Calculated properties

DFT (r2SCAN) predicts that alpha-manganous sulfide has a total spin moment per formula unit of 0.00 μB.
DFT (PBEsol) predicts that Fe2O3 [R-3c] (remark: other calculations of this phase find no net moment) has a magnetic moment of 2.0 μB per formula unit.
DFT (r2SCAN) predicts that Co4 Ga3 Ti1 [I4/mmm] has a magnetic moment of 0.00 μB/formula unit.
r2SCAN+rVV10 predicts that Cl6 Na1 Os1 [P4₂/m] has a total spin moment of 0.00 μB per formula unit.
DFT (r2SCAN) predicts that Mn3GeTe4 [I-42m] (remark: not the ground state) has a magnetic moment of 15.00 μB/formula unit.
DFT (PBEsol) predicts that MoO2 [Pbcn] has a net magnetic moment of 0.00 μB per formula unit.
DFT (PBE) predicts that Ir4 Os4 Pt3 Ta5 [P4̄2m] has a magnetic moment of 0.00 μB/formula unit.
DFT (r2SCAN) predicts that Co1 Fe1 Pd2 V3 Zn1 [P4mm] (remark: the magnetic order is undecided) has a total magnetic moment per formula unit of 0.00 μB.
DFT (PBE) gives Fe3 Na3 O8 Pd1 [R3̄m] (remark: not the ground state; doubtful: the cells may be in different spin or electronic states, so their differences needn't come from the stated change) a net magnetic moment of 14.87 μB per formula unit.
DFT (PBEsol) gives ilmenite-type MnNiO₃ a net magnetic moment of 0.99 μB/formula unit.
DFT (r2SCAN) predicts that Co16 Cu1 Si15 [Fm3̄m] has a net moment of 13.38 μB/formula unit.
DFT (r2SCAN) gives O13 Si3 Sr1 Y4 [P2₁/m] a magnetic moment of 0.00 μB per formula unit.
DFT (r2SCAN) predicts that Am1 B2 F8 [C2/m] has a total magnetic moment of 7.00 μB/formula unit.
DFT (PBEsol) gives Be2 Ge2 Nb2 Zr1 [Immm] a net magnetic moment of 0.00 μB/formula unit.
HSE06+D3 predicts that Ba2 O1 Te1 [P4/nmm] has a magnetic moment of 0.00 μB/formula unit.
r2SCAN+rVV10 gives As1 Cs1 H2 [P4/mbm] a magnetic moment of 0.00 μB per formula unit.
DFT (r2SCAN) predicts that ditungsten trinitride [P6̄2m] has a magnetic moment per formula unit of 0.00 μB.
revPBE gives Co1 Pt3 [Pm3̄m] (remark: in its own antiferromagnetic order) a net moment per formula unit of 0.00 μB.
HISS gives rock-salt chromium monocarbide (remark: other calculations of this phase find no net moment) a net moment of 2.02 μB/formula unit.
RPBE gives Cr1 Mo2 N6 Ti3 [P6̄] a net moment of 0.49 μB/formula unit.
DFT (r2SCAN) predicts that N4 Ta2 Zn1 [P3̄m1] has a magnetic moment per formula unit of 0.00 μB.
DFT (r2SCAN) gives As1 C2 Na3 [P3m1] a net moment of 0.00 μB/formula unit.
DFT (r2SCAN) gives Ga1 Ni5 Pt6 [Cmmm] a magnetic moment per formula unit of 6.17 μB.
r2SCAN+U+rVV10 predicts that Tl2AgMnBr6 [C2/m] has a net moment per formula unit of 4.0 μB.
HSE06+D3 predicts that As2 Cd1 K4 [R3̄m] has a magnetic moment of 0.00 μB per formula unit.
DFT (r2SCAN) predicts that Cr4 Li3 O8 [R3̄m] (remark: other calculations of this phase find no net moment) has a magnetic moment of 10.99 μB per formula unit.
DFT (r2SCAN) gives AlB2-type ytterbium disilicide a magnetic moment of 0.00 μB per formula unit.
hybrid DFT (HSE06) predicts that As1 Co2 Si1 Y1 [I4mm] (remark: another spin order may be lower) has a net moment of 1.70 μB/formula unit.
r2SCANh gives Al1 Bi1 Cd1 Te1 [Pca2₁] a total magnetic moment of 0.00 μB per formula unit.
DFT (r2SCAN) predicts that N5 Ta1 V4 [P6̄m2] has a magnetic moment per formula unit of 0.00 μB.
B1WC predicts that Ag1 Mn1 S4 Zr1 [Imma] (remark: not the ground state) has a magnetic moment of 4.00 μB per formula unit.
vdW-DF2 gives Cu7 Fe1 [Fm3̄m] (remark: not the ground state) a net magnetic moment of 2.51 μB per formula unit.